First-principles data

With r²SCAN+rVV10, we obtain for Ac5GaTe8 [I-4] a computed band gap of 1.57 eV. With r2SCAN, we obtain for orthorhombic ScNiAl3 [Pnma, no. 62] an absorption of a small sphere in water (400 to 700 nm) of 14 μm²/μm³ and an absorption of a small sphere in water (700 to 1350 nm) of 5.6 μm²/μm³. With r²SCAN + spin-orbit coupling, we obtain for electrons in Ba2ScGaO5 [Imma] a Seebeck coefficient at 900 K (doping 1e+18 per cm³) of -580 μV/K, a Seebeck coefficient at 900 K (doping 1e+19 per cm³) of -382 μV/K, a Seebeck coefficient at 900 K (doping 1e+20 per cm³) of -195 μV/K and a Seebeck coefficient at 900 K (doping 1e+21 per cm³) of -59 μV/K. Calculations on S on O's site next to interstitial H in monoclinic HfO2 [P21/c] with PBE0 (remark: a level of S_O–H_i may be missing) yield a transition level above valence band (+3/+1) of 2.21 eV and a transition level above valence band (+1/-1) of 4.44 eV. With r2SCAN, we obtain for orthorhombic TbNi4Si [Cmmm, no. 65] an interband ε2 (0.5 eV) of 95, an interband ε2 (0.75 eV) of 64, an interband ε2 (1 eV) of 43, an interband ε2 (1.25 eV) of 35, an interband ε2 (1.5 eV) of 25 and an interband ε2 (2 eV) of 17. Calculations on triclinic TlNpH2F8 [P-1, no. 2] with r²SCAN+rVV10 shifted to the HSE06 gap yield a refractive index at 589 nm (at 38° from b) of 1.56, a refractive index at 589 nm (at 21° from a) of 1.61 and a refractive index at 589 nm (at 20° from c) of 1.65. With r²SCAN+U+rVV10, we obtain for trigonal RbCaMn2I8 [P-3, no. 147] a net magnetic moment of 0.75 μB/atom. Calculations on monoclinic La8Co2C [C2/m, no. 12] with r2SCAN yield an elastic constant (C11) of 30.8 GPa, an elastic constant (C12) of 10.5 GPa, an elastic constant (C13) of 19.0 GPa, an elastic constant (C22) of 62.5 GPa, an elastic constant (C23) of 12.2 GPa and an elastic constant (C33) of 31.7 GPa. Calculations on a S interstitial in trigonal SrMg2S3 [P-3m1, no. 164] with r²SCAN with HSE06 band edges yield an emission width at 300 K (electron capture at charge +1) of 0.43 eV. With LAK, we obtain for cubic Pb2FeBiO6 [Fm-3m, no. 225] (using the Ba2FeBiO6 cell parameters) a net magnetic moment of 0.31 μB/atom. Calculations on Ni5RhPt6 [Immm] with r2SCAN yield a formation energy of -0.11 eV/atom. Calculations on monoclinic MgMn2Au8 [C2/m, no. 12] with r2SCAN yield a volume of 17.0 Å³/atom. With r²SCAN+rVV10, we obtain for triclinic KBrCl3 [P1, no. 1] a mean electron effective mass of 1.40 m_e. Calculations on Sc4CON2 [P-3m1] with PBEsol yield a formation energy of -2.00 eV/atom. Calculations on tetragonal Y2MgPd3Ge4 [P-4m2, no. 115] with r2SCAN yield a field gradient Vzz (Y) of 5.43 ×10²¹ V/m², a field gradient's asymmetry (Y) of 0.23, a field gradient Vzz (Mg) of -0.28 ×10²¹ V/m², a field gradient's asymmetry (Mg) of 0.00, a quadrupole coupling size (Mg) of 1.34 MHz and a highest NQR line (Mg) of 0.403 MHz. With r²SCAN shifted to the HSE06 gap, we obtain for monoclinic Li2CuPdO4 [P2/m, no. 10] a refractive index at long wavelengths of 2.44, an electronic permittivity of 5.96, a refractive index at 589 nm of 2.64, a birefringence at long wavelengths of 0.227, a birefringence at 589 nm of 0.313 and an onset of direct absorption at 1 per μm of 2.58 eV.